crystal, space group, case, method, transverse wave speed c_T in a polycrystalline solid [km/s], θ_D^el [K]
CaSr2Ba3O6, "P-62m, #189", -, rigid-ion Morse (force field), 2.408, 304.0
Sn2RuMn5Sc4, "C2/m, #12", -, PET-OMat-S (machine-learned potential), 2.296, 294.6
Hg2MgS3, "Imm2, #44", -, DFT (PBEsol), 1.657, 192.1
NaCaIrH6, P4/nmm, -, DFT (PBEsol), 2.416, 364.9
Zr2CoPtCu2In2, P-4m2, -, r2SCAN meta-GGA, 2.275, 297.3
MgZn2In2Se6, P1, -, PET-OMat-S+D3(BJ) (machine-learned potential), 1.931, 216.8
AlGaIn2Sb2As2, "Cm, #8", 2 + 2 superlattice, PET-OMAD-S (machine-learned potential), 2.180, 237.4
MnCuScGe2, "I-4m2, #119", -, DFT (PBEsol), 2.624, 350.8
AlGa5NP5, "Cm, #8", -, DFT (PBEsol), 3.571, 446.3
Fe4GaAl5, P4/mmm, spins ferromagnetic, DFT (PBEsol), 3.803, 546.1
MgCdZn2Te4, I-4, -, PET-MAD-S 1.6 (machine-learned potential), 1.836, 194.2
SnTi2LaC, "P4/mmm, #123", -, DFT (PBEsol), 2.785, 345.9